r²SCAN gives Os₂MnAl in Fm3̄m a reflectance (450 nm) of 57 %, a reflectance (550 nm) of 58 %, a reflectance (633 nm) of 56 % and a reflectance (650 nm) of 56 %.
HSE gives the NaErCl₄(100) surface in P2/c (outermost layer half a plane of Na, subsurface Cl, from the bulk band edges) (remark: 4f levels left out) a surface electron affinity of 1.3 eV.
r2SCAN+rVV10 gives In2PoS4 in I4/m a volume of 26 Å³/atom.
r2SCAN+rVV10 gives LiBaP in P6̄m2 a quadrupole coupling size (Ba) of 66.8 MHz, a highest NQR line (Ba) of 33.4 MHz, a field gradient Vzz (P) of 1.00 ×10²¹ V/m² and a field gradient's asymmetry (P) of 0.00.